Simulation summary

NaPb2BiO6 (R3); DD-RSH-CAM with spin-orbit coupling; computed lowest direct band-to-band transition energy minus band gap in DD-RSH-CAM: 0.61 eV